Simulation summary

Compound & Symmetry & Case & Theory & Result \\
\hline
Mn2N & P63/mmc & +2.4% biaxial strain in the (0001) plane & MACE-MPA-0 (machine-learned potential) & lowest optical phonon frequency at Γ (imaginary shown as negative) 102.0 cm^-1 \\
orthorhombic Ni$_5$Zn$_6$ & Immm & - & r²SCAN & width of the energy range where the principal components of Re ε differ in sign 0.00 eV; mean interband ε″ (800–2500 nm) 37 \\
SrAl2SiO3N2 & P212121 & (011) surface, ending in O over SrO, from the bulk band edges & r²SCAN & surface electron affinity 1.22 eV \\
hexagonal K3NdSi2O7 & P63/mcm, No. 193 & - & r²SCAN & m$_h$* (ab plane) 1.8 m_0; hole eff. mass (c direction) 15 m_0 \\